RbBaPS4 in Pnma by r2SCAN+rVV10 -> mean onsite force constant of the rubidium atoms 22 N/m, mean onsite force constant of the barium atoms 74 N/m, mean onsite force constant of the phosphorus atoms 383 N/m, mean onsite force constant of the sulfur atoms 137 N/m
C24H16FeN10Se2 in P-1 by r2SCAN+rVV10 -> electron eff. mass (24° off the (100) normal) 2.8 m₀, conduction-band effective mass at 16° from [01−1] 3.5 m₀, conduction-band effective mass at 16° from [110] 5.7 m₀